DFT results

compound  space group  method  result
Ba4Pt3Ge  Pmm2  DFT-r2SCAN  conventional cell volume 248.6 Å³; number of formula units Z 1; volume per atom 31.08 Å³
CdSO4  I-4  PET-MAD-S 1.6 (machine-learned potential)  conventional cell volume (12 atoms) 205.8 Å³
IrNiY3  C2/m  DFT-r2SCAN  conventional cell volume (Z = 4) 462.0 Å³
In2Si  I4/mcm  HSEsol  conventional cell volume (12 atoms) 266.1 Å³